Calculated properties

[PET-MAD-S 1.6 (machine-learned potential)] Nb2GaC MAX phase (space group P63/mmc): unit-cell volume = 115.8 Å³, number of formula units Z = 2
[DFT (r2SCAN)] CaBaZr2O6 (space group P4/mmm): unit-cell volume = 143.7 Å³, number of formula units Z = 1
[PET-MAD-S 1.6 (machine-learned potential)] InSn (space group P-6m2) (remark: doubtful: it relaxed to a cell whose proportions differ from the given one's by over 8%): unit-cell volume (Z = 1) = 52.78 Å³
[DFT (r2SCAN)] IrUSi3 (space group I4mm, No. 107): unit-cell volume (10 atoms) = 171.0 Å³
[DFT (r2SCAN)] InNi2La2 (space group P4/mbm, No. 127): unit-cell volume (10 atoms) = 225.0 Å³
[HISS+SOC] AgPdZr4 (space group Cmmm, No. 65): unit-cell volume (12 atoms) = 248.8 Å³
[EAM (force field)] Ni5Pt2Co2 (space group C2/m, No. 12): unit-cell volume = 206.7 Å³, number of atoms in the cell = 18, volume per atom = 11.48 Å³
[DFT (r2SCAN)] Gd3Au5O12 (space group P-1): unit-cell volume = 536.4 Å³, number of formula units Z = 2, volume per atom = 13.41 Å³
[DFT-PBEsol] In5As3Sb2 (space group Cm): unit-cell volume (20 atoms) = 612.4 Å³
[r2SCAN+rVV10] Zn2MgN2 (space group P-3m1, No. 164): unit-cell volume (5 atoms) = 53.85 Å³
[r2SCAN+rVV10] NbCd31Te24Se8 (space group Cmm2, No. 35): unit-cell volume (Z = 2) = 4212 Å³
[DFT (r2SCAN)] Ti2Mg3LiB12 (space group P6mm, No. 183): unit-cell volume = 164.3 Å³, number of atoms in the cell = 18